compound	space group	system	measured	functional	result
FeCo3Zn4	No. 123	+3% (001) biaxial strain	-	SevenNet-0 (machine-learned potential)	E_strained − E_unstrained 8.116 meV/atom; average of the two in-plane principal stresses (tension taken as positive) 2.718 GPa
Y2Rh3Sn5	No. 36	-	-	r2SCAN	product of resistivity and electron mean free path along the least favourable axis 97.3 ×10⁻¹⁶ Ω m²
BeAl2O4	No. 164	-	BeAl2O4 (olivine, Pnma): bulk modulus = 242 GPa (single crystal, 300 K, isothermal, K' fixed at 4, natural sample, high-pressure X-ray diffraction)	r2SCAN	incompressibility 226 GPa
Ba2AuZrTe5	Cmc21	-	-	r²SCAN+rVV10	unscreened plasma frequency 1.58 eV; root-mean-square Fermi velocity 2.81 ×10⁵ m/s; ρ·λ 59.8 ×10⁻¹⁶ Ω m²; lowest plasma frequency ω_p 0.87 eV; maximum plasma frequency 2.22 eV; ρλ along the most favorable axis 33.5 ×10⁻¹⁶ Ω m²
Ag4NiTe4	No. 14	-	-	r²SCAN+rVV10	volume per atom 23.1 A^3/atom
AgCuIn2Te4	I-4	holes	-	HSE06 with spin–orbit coupling	Seebeck coefficient α for a doping density of 1e+18/cm³ at 600 K 537 μV K⁻¹; Seebeck coefficient α for a doping density of 1e+19/cm³ at 600 K 341 μV K⁻¹; Seebeck coefficient α for a doping density of 1e+20/cm³ at 600 K 161 μV K⁻¹; Seebeck coefficient α for a doping density of 1e+21/cm³ at 600 K 59 μV K⁻¹
Rb3VSe4	I-43m	-	-	r²SCAN+rVV10 shifted to the HSE06 gap	static refractive index n(0) 2.23; ε_inf 4.96; refractive index n (λ = 589 nm) 2.74; photon energy hν at the 1 per micron onset of direct absorption 2.11 eV; theoretical absorption onset energy minus bandgap 0.00 eV; photon energy hν at the 10 per micron onset of direct absorption 2.44 eV
TmTc2	No. 194	-	-	r2SCAN	ε′(633 nm) -9.2; optical dielectric constant (imaginary part, 633 nm) 29